[r2SCAN+rVV10] PrRh2IrB2 [Cccm] (remark: 4f moments left out): magnetic moment per atom = 0.00 μB/atom
[r2SCAN] KIrBi [P2_13, #198]: magnetic moment per atom = 0.00 μB/atom
[r2SCAN+rVV10] BaGe2Br6 [P4/mmm, #123]: magnetic moment per atom = 0.00 μB/atom
[r2SCAN] LaCuSi [P6_3/mmc, #194]: magnetic moment per atom = 0.00 μB/atom
[r2SCAN] FeTi2N3 [P-3m1, #164] (remark: the magnetic order is undecided): magnetic moment per atom = 0.00 μB/atom
[HSE06+D3] Nb2MoO6(SeO4)2 [C2, #5]: magnetic moment per atom = 0.00 μB/atom
[r2SCAN+rVV10] VMnP8 [C2, #5]: magnetic moment per atom = 0.04 μB/atom
[r2SCAN] InAlSb2O8 [C2/c]: magnetic moment per atom = 0.00 μB/atom
[HSE06] Cd2TiO4 [Pbam]: magnetic moment per atom = 0.00 μB/atom
[r2SCAN] WReGa [P4/nmm, #129]: magnetic moment per atom = 0.00 μB/atom
[PBE] Y2CrTe4 [P2/m]: magnetic moment per atom = 0.57 μB/atom
[r2SCAN] CsTaO3 [R3m]: magnetic moment per atom = 0.00 μB/atom
[r2SCAN+rVV10] Sn2(PO4)I [Ama2, #40]: magnetic moment per atom = 0.00 μB/atom
[r2SCAN+rVV10] Hf2CSb2 [P-3m1]: magnetic moment per atom = 0.00 μB/atom
[r2SCAN+U] TlVF3 [Pm-3m, #221]: magnetic moment per atom = 0.00 μB/atom
[r2SCAN] ScRh2Be3 [P6/mmm, #191] (remark: the magnetic order is undecided): magnetic moment per atom = 0.06 μB/atom